Calculations on Hf$_{2}$RhGa$_{2}$ (space group C2/m, monoclinic) with r²SCAN yield a per-atom electron population of the occupied Hf(5d) states of 2.9, a band center ε_5d − E$_{F}$ of occupied Hf states of -2.26 eV, a per-atom electron population of the occupied Rh(4d) states of 8.3, a band center ε_4d − E$_{F}$ of occupied Rh states of -3.05 eV, a per-atom electron population of the occupied Ga(4s) states of 1.1 and a band center ε_4s − E$_{F}$ of occupied Ga states of -7.07 eV.